Simulation summary

crystal & symmetry & system & functional & work function [eV] \\
\hline
Mg1 Pt2 Y1(110) slab & P4/mmm, no. 123 & 7.3-Å-thick slab & HSE06 hybrid DFT & 3.79 \\